Calculated properties

Fr2NiCl4 (space group I4/mmm) by r2SCAN+U+rVV10 shifted to the HSE06 gap -> E_onset (direct absorption, α = 1/μm) 4.24 eV, theoretical offset of the absorption onset above the band gap 0.18 eV, E_onset (direct absorption, α = 10/μm) 4.31 eV, optical absorption coefficient for vertical transitions at a wavelength of 589 nm 0.00 per μm, ideal PCE at 0.5 μm absorber thickness (direct transitions only) 0.0 %
MgSnF6 (magnesium hexafluorostannate) (space group R-3) by DFT-r2SCAN -> C15 0.1 GPa
Cu2MgSnTe4 (space group I-4), Sb on Sn's site, in the growth that favours it most by r2SCAN+rVV10 with HSE06 band edges -> E_form at the VBM (q = +1) 0.38 eV, E_form at the VBM (q = 0) 0.70 eV, E_form at the VBM (q = -1) 1.43 eV
SrCoRhGe2 (space group I-4m2) by DFT-r2SCAN -> Bader partial charge averaged over Sr sites 1.39 e, Bader partial charge averaged over Co sites -0.10 e, Bader partial charge averaged over Rh sites -0.72 e, Bader partial charge averaged over Ge sites -0.29 e
vertical WTeSe/MoTeS heterostructure of monolayers by HSE06 with r2SCAN's spin-orbit shift -> theoretical band gap of MoTeS 1.49 eV, theoretical band gap of WTeSe 1.49 eV
CaFeOSe (space group Cmc2_1) by r2SCAN and HSE06 -> largest longitudinal component of the piezoelectric stress tensor in any direction 0.28 C/m2, highest longitudinal piezoelectric charge constant d 5.2 pC/N, highest shear-mode piezoelectric charge coefficient 9.9 pC/N, magnitude of the hydrostatic piezoelectric strain constant 2.6 pC/N, effective g_33 along the optimum direction 56.6 mV m/N, largest squared thickness coupling factor 1.0 %
InGaMgO4 (space group R3m) by DFT-r2SCAN (remark: doubtful) -> directionally averaged hole effective mass (harmonic mean) 2.784 mₑ
Bi12TiO20 (space group I23), (110) surface, ending in half a plane of Bi over 3 O by DFT-r2SCAN -> filled surface-state position with respect to the VB maximum 0.12 eV, mean of the two principal surface stresses (tension positive) -0.1 N/m
YNi12 (space group I4/mmm) by DFT-r2SCAN -> yttrium site moment -0.10 μB
Sc4AsPTe2 (space group P2/m) by DFT-r2SCAN -> P 3p electron count per atom (filled states) 4.1, band center ε_3p − E_F of occupied P states -3.56 eV, Te 5s electron count per atom (filled states) 1.7, band center ε_5s − E_F of occupied Te states -12.29 eV, Te 5p electron count per atom (filled states) 4.7, band center ε_5p − E_F of occupied Te states -3.90 eV
Im-3m Na(111) on P-3m1 ZrSe2(0001) by r2SCAN+rVV10 (remark: this method failed a lab check: work of separation) -> ideal work of separation (W_sep) 1.14 J/m²
CuCo3Pd2Se8 (space group R3m) by DFT-r2SCAN -> Cu 3d partial density of states at the Fermi level per eV per Cu atom 0.29, Co 3d partial density of states at the Fermi level per eV per Co atom 0.57, Pd 4d partial density of states at the Fermi level per eV per Pd atom 0.44, Se 4p partial density of states at the Fermi level per eV per Se atom 0.46